Simulation summary

Crystal, Symmetry, Theory, Magnetic moment [μB per formula unit]
orthorhombic copper stannate, "Ibca, no. 73", r2SCAN+rVV10, 0.00
triclinic Ca3As2O6, "P-1, no. 2", r²SCAN, 0.00